Calculated properties

C2Hf6N3O (#12) by r²SCAN => electron occupation of the 2p subshell per nitrogen atom 4.1, N 2p-band center vs. E_F (occupied states) -5.70 eV
Cs2SrAs2O7 (C2/c) by r²SCAN => electron occupation of the 5p subshell per cesium atom 6.0, DOS-weighted average of E − E_VBM over occupied Cs 5p states -6.01 eV, electron occupation of the 4s subshell per arsenic atom 0.5, DOS-weighted average of E − E_VBM over occupied As 4s states -7.70 eV, electron occupation of the 4p subshell per arsenic atom 1.2, DOS-weighted average of E − E_VBM over occupied As 4p states -3.95 eV
Pb3Bi2Po2S4 (R-3m) by r²SCAN+rVV10 => electron occupation of the 6p subshell per polonium atom 4.2, DOS-weighted average of E − E_VBM over occupied Po 6p states -2.16 eV, electron occupation of the 3p subshell per sulfur atom 4.7, DOS-weighted average of E − E_VBM over occupied S 3p states -2.66 eV
Cu2ScTe3 (P21/m) by r²SCAN+rVV10 => electron occupation of the 5p subshell per tellurium atom 4.5, Te 5p-band center vs. E_F (occupied states) -2.50 eV
intermetallic RhIr2Ga4 (#139) by r²SCAN => electron occupation of the 4d subshell per rhodium atom 8.5, Rh 4d-band center vs. E_F (occupied states) -3.15 eV, electron occupation of the 5d subshell per iridium atom 8.1, Ir 5d-band center vs. E_F (occupied states) -3.66 eV, electron occupation of the 4s subshell per gallium atom 1.0, Ga 4s-band center vs. E_F (occupied states) -8.15 eV
CsHg3Br7 (C2/m) by r²SCAN+rVV10 => electron occupation of the 5p subshell per cesium atom 6.0, DOS-weighted average of E − E_VBM over occupied Cs 5p states -6.76 eV, electron occupation of the 5d subshell per mercury atom 9.9, DOS-weighted average of E − E_VBM over occupied Hg 5d states -5.82 eV, electron occupation of the 4p subshell per bromine atom 5.5, DOS-weighted average of E − E_VBM over occupied Br 4p states -1.58 eV
Ba2Zn4GaSi3 (barium zinc gallium silicide) (#115) by r²SCAN => electron occupation of the 4p subshell per gallium atom 2.7, Ga 4p-band center vs. E_F (occupied states) -2.80 eV, electron occupation of the 3p subshell per silicon atom 3.9, Si 3p-band center vs. E_F (occupied states) -2.43 eV
Sc2NbGe2 (P4/mbm) by r²SCAN => electron occupation of the 4p subshell per germanium atom 3.1, Ge 4p-band center vs. E_F (occupied states) -2.71 eV
Ge(TeO3)2 (P21/c) by r²SCAN => electron occupation of the 4s subshell per germanium atom 0.6, DOS-weighted average of E − E_VBM over occupied Ge 4s states -7.74 eV, electron occupation of the 4p subshell per germanium atom 0.9, DOS-weighted average of E − E_VBM over occupied Ge 4p states -4.72 eV, electron occupation of the 5s subshell per tellurium atom 1.4, DOS-weighted average of E − E_VBM over occupied Te 5s states -7.70 eV
La4Mg2O12RuSr2 (#129) by r²SCAN => electron occupation of the 2p subshell per oxygen atom 5.0, O 2p-band center vs. E_F (occupied states) -2.85 eV
SrPdPtGe2 (strontium palladium platinum germanide) (#119) by r²SCAN => electron occupation of the 4d subshell per palladium atom 9.3, Pd 4d-band center vs. E_F (occupied states) -3.52 eV, electron occupation of the 5d subshell per platinum atom 9.1, Pt 5d-band center vs. E_F (occupied states) -3.69 eV, electron occupation of the 4s subshell per germanium atom 1.5, Ge 4s-band center vs. E_F (occupied states) -8.97 eV
Sc3PdAl3Sn2 (P-62m) by r²SCAN => electron occupation of the 5s subshell per tin atom 1.3, Sn 5s-band center vs. E_F (occupied states) -8.42 eV, electron occupation of the 5p subshell per tin atom 3.1, Sn 5p-band center vs. E_F (occupied states) -3.29 eV
As2Ba4P (#122) by r²SCAN+rVV10 => electron occupation of the 3p subshell per phosphorus atom 4.8, P 3p-band center vs. E_F (occupied states) -0.71 eV
BaY2Ga6 (P6/mmm) by r²SCAN => electron occupation of the 5p subshell per barium atom 5.9, Ba 5p-band center vs. E_F (occupied states) -13.08 eV, electron occupation of the 4d subshell per yttrium atom 1.8, Y 4d-band center vs. E_F (occupied states) -1.81 eV, electron occupation of the 4s subshell per gallium atom 1.0, Ga 4s-band center vs. E_F (occupied states) -6.79 eV
LaAg2GeSi (I4mm) by r²SCAN => electron occupation of the 5d subshell per lanthanum atom 2.2, La 5d-band center vs. E_F (occupied states) -2.61 eV, electron occupation of the 4f subshell per lanthanum atom 0.2, La 4f-band center vs. E_F (occupied states) -1.81 eV, electron occupation of the 4d subshell per silver atom 9.7, Ag 4d-band center vs. E_F (occupied states) -5.40 eV
BaLaMg2In2 (P-3m1) by r²SCAN => electron occupation of the 5p subshell per barium atom 6.0, Ba 5p-band center vs. E_F (occupied states) -14.24 eV, electron occupation of the 5d subshell per lanthanum atom 2.6, La 5d-band center vs. E_F (occupied states) -1.77 eV, electron occupation of the 4f subshell per lanthanum atom 0.1, La 4f-band center vs. E_F (occupied states) -0.87 eV
Hf2NiP (P21/m) by r²SCAN => electron occupation of the 5d subshell per hafnium atom 3.2, Hf 5d-band center vs. E_F (occupied states) -2.44 eV, electron occupation of the 3d subshell per nickel atom 8.7, Ni 3d-band center vs. E_F (occupied states) -2.52 eV, electron occupation of the 3p subshell per phosphorus atom 3.8, P 3p-band center vs. E_F (occupied states) -4.62 eV
Co2GePY (#107) by r²SCAN => electron occupation of the 4d subshell per yttrium atom 2.2, Y 4d-band center vs. E_F (occupied states) -3.11 eV, electron occupation of the 3d subshell per cobalt atom 8.0, Co 3d-band center vs. E_F (occupied states) -1.99 eV, electron occupation of the 4s subshell per germanium atom 1.4, Ge 4s-band center vs. E_F (occupied states) -9.46 eV
GdCrO4 (gadolinium chromium oxide) (#98) by r²SCAN+U => electron occupation of the 2p subshell per oxygen atom 4.8, DOS-weighted average of E − E_VBM over occupied O 2p states -4.06 eV
F2O6RhS2 (#2) by r²SCAN+rVV10 => electron occupation of the 4d subshell per rhodium atom 7.5, DOS-weighted average of E − E_VBM over occupied Rh 4d states -1.17 eV, electron occupation of the 3p subshell per sulfur atom 1.2, DOS-weighted average of E − E_VBM over occupied S 3p states -8.38 eV, electron occupation of the 2p subshell per oxygen atom 4.7, DOS-weighted average of E − E_VBM over occupied O 2p states -5.12 eV
Ca5Sn2Te2 (calcium tin telluride) (#64) by r²SCAN+rVV10 => electron occupation of the 5s subshell per tin atom 1.6, DOS-weighted average of E − E_VBM over occupied Sn 5s states -6.78 eV, electron occupation of the 5p subshell per tin atom 4.1, DOS-weighted average of E − E_VBM over occupied Sn 5p states -1.24 eV, electron occupation of the 5s subshell per tellurium atom 1.8, DOS-weighted average of E − E_VBM over occupied Te 5s states -11.40 eV
CsTlSnBr6 (P312) by r²SCAN+rVV10 => electron occupation of the 5p subshell per cesium atom 6.0, DOS-weighted average of E − E_VBM over occupied Cs 5p states -7.02 eV, electron occupation of the 6s subshell per thallium atom 2.0, DOS-weighted average of E − E_VBM over occupied Tl 6s states -3.10 eV, electron occupation of the 6p subshell per thallium atom 0.8, electron occupation of the 5s subshell per tin atom 1.2
CuCr2O4H (P-6m2) by r²SCAN+U => electron occupation of the 3d subshell per copper atom 9.6, DOS-weighted average of E − E_VBM over occupied Cu 3d states -1.53 eV, electron occupation of the 3d subshell per chromium atom 4.1, DOS-weighted average of E − E_VBM over occupied Cr 3d states -2.96 eV, electron occupation of the 2p subshell per oxygen atom 5.0, DOS-weighted average of E − E_VBM over occupied O 2p states -4.72 eV
YCuSnSe3 (yttrium copper tin selenide) (#11) by r²SCAN+rVV10 => electron occupation of the 4d subshell per yttrium atom 1.9, electron occupation of the 3d subshell per copper atom 9.8, DOS-weighted average of E − E_VBM over occupied Cu 3d states -2.11 eV, electron occupation of the 5s subshell per tin atom 1.9, DOS-weighted average of E − E_VBM over occupied Sn 5s states -5.95 eV, electron occupation of the 5p subshell per tin atom 1.6